First-principles data

According to r²SCAN, Ta6FeIn in Pm-3 has a unit cell volume of 140.6 Å³ and a number of formula units Z of 1.